Simulation summary

At the DFT (r2SCAN) level, KLiZnO₂ [C2/m] shows an elastic shear modulus of 36.3 GPa, a Young's modulus E of 92.3 GPa, a Poisson's ratio (μ) of 0.27, a mass density of 3.75 g/cm3, a bulk modulus (K) of 66.8 GPa and a universal anisotropy of 0.50.

At the hybrid DFT (HSE06) level, the (101) surface of IrO2 [P42/mnm] (12.9 Å film) shows a density of states N(E) averaged over approximately E_F ± 0.2 eV of 0.344 states/eV per atom.

According to DFT (r2SCAN), SrLaON [R3m] has an atomic volume of 18.1 Å³ per atom.

At the hybrid DFT (HSE06) level, rhombohedral BaCeO₃ [R3̄c] shows a calculated electronic band gap of 4.13 eV. When BaCeO3 (Pnma) is measured, the optical gap is 3.1 eV (powder, onset of absorption edge, air-annealed, optical transmission).

According to DFT (r2SCAN), Na₂Nb₄O₇(SeO₃)₄ [P1̄] has an elastic shear modulus of 36.6 GPa, a Young's modulus E of 91.6 GPa, a Poisson's ratio (μ) of 0.25, a mass density of 4.11 g/cm3, a bulk modulus (K) of 55.3 GPa and a universal anisotropy of 1.3.

According to DFT (r2SCAN), HfRhPd₂ [P4/mmm] has a lightness in the CIE L*a*b* color space of 79, a redness (a*) of -2, a b* (CIELAB color) of -4 and a C* value in CIELAB color space of 5.

According to DFT (r2SCAN), CsAu [Cmcm] has an E above hull of 0.0 meV atom⁻¹, an energy of cohesion of 2.42 eV/atom, a mass density of 6.83 g/cm3 and an E_form (SOC) of -0.327 eV/atom. As measured, CsAu (CsCl type, Pm-3m) has a density of 7.065 g/cm³.

According to r2SCAN with HSE06 band edges, the V_As defect in Ca₄AsPO [I4mm] (in the growth limit that most favours this defect) (remark: further charges may be stable) has a defect formation energy ΔH_D,q (q = +3, E_F = E_V) of -2.03 eV, a defect formation energy ΔH_D,q (q = +2, E_F = E_V) of -1.85 eV, a defect formation energy ΔH_D,q (q = +1, E_F = E_V) of -0.89 eV and a defect formation energy ΔH_D,q (q = 0, E_F = E_V) of 1.14 eV.

At the GAM level, Mg₅AgIn [P4/mmm] shows a wavenumber of the lowest-lying optical phonon at the Brillouin zone centre (negative if imaginary) of 73.51 cm⁻¹.

At the r2SCAN+rVV10 level, BaEuI4 [C2/c] shows a m_e* of 2.10 m_0.

According to DFT (r2SCAN), a neutral Sr vacancy in Sr2Sn [Pnma] (site 4c at 0.15 0.25 0.57, Sr-rich) has a formation energy before geometry optimization of 2.79 eV.

According to r2SCAN with HSE06 band edges, the V_Sc defect in thortveitite-type Sc₂Si₂O₇ (in the growth limit that most favours this defect) has a ΔH_f (E_F = E_VBM + E_g/2) of 3.15 eV.

At the perturbation theory (r2SCAN) level, Rb₂ZrTe₃ [P2₁/c] shows a clamped-ion permittivity ε_∞ used for AMSET transport calculations of 9.0.

At the r2SCAN shifted to the HSE06 gap level, Ba₂CaWN₄ [Pmmn] shows a calculated absorption onset relative to the band gap of 0.89 eV, an E_onset (direct absorption, α = 10/μm) of 3.88 eV, a 589 nm absorption coefficient due to k-conserving transitions of 0.00 per μm and a limiting efficiency of a 0.5-micrometre-thick solar cell based on the direct absorption spectrum of 4.0 %.

At the hybrid DFT (HSE06) level, Cl on O's site next to Y on Al's site in α-Al2O3 [R-3c] (remark: the host may rearrange around Cl_O–Y_Al(-1)) shows a metastable (1−/0) level relative to the valence band maximum of 7.82 eV and a metastable (1−/0) level's depth below the conduction band minimum of 0.29 eV.

At the DFT (PBEsol) level, Ag₂UO₄ [Cmmm] (remark: doubtful) shows a harmonic mean of the directional hole effective masses of 1.335 m_0.

At the DFT (r2SCAN) level, famatinite-type Cu₃AsSe₄ (+1.6% [001] uniaxial strain, lateral dimensions fixed) shows a wavenumber of the lowest-lying optical phonon at the Brillouin zone centre (negative if imaginary) of 64.59 cm⁻¹.

At the r2SCAN+U level, Yb2FeSbO7 [Imma] shows a magnitude of the Yb spin magnetic moment with spin-orbit coupling of 0.82 μ_B, a magnitude of the Fe spin magnetic moment with spin-orbit coupling of 3.99 μ_B and a net spin moment with SOC of 1.84 μB per formula unit.

According to DFT (r2SCAN), ZnSnF₄ [P1̄] has an E above hull of 19 meV atom⁻¹, an energy of cohesion of 3.85 eV/atom, a mass density of 5.28 g/cm3 and an E_form (SOC) of -2.473 eV/atom.

According to DFT (r2SCAN), ScGaN₂ [P2/m] has a calculated smallest valence-to-conduction band separation at the same k-point of 1.63 eV.

According to r2SCAN+rVV10, Fm-3m ScS(100) on F-43m ZnS(110) has a shortest nearest-neighbour distance across the interface of 2.59 Å and a dipole potential step across the interface of -1.45 eV.

At the DFT (r2SCAN) level, TbPaMoO6 [P42nm] shows a shortest Mo–O bond length of 2.03 Å, a shortest Pa–O bond length of 2.16 Å and a shortest Tb–O bond length of 2.24 Å.

At the DFT (r2SCAN) level, Ge₄S₃Se [P4/mmm] shows an atomic volume of 20.2 Å³ per atom.

According to DFT (r2SCAN), the 99Ru Mössbauer spectrum of RuRhZnGe [F-43m] has a ruthenium isomer shift referenced to metallic ruthenium of -0.67 mm/s and a quadrupolar coupling constant at the Ru nucleus of 0.00 mm/s.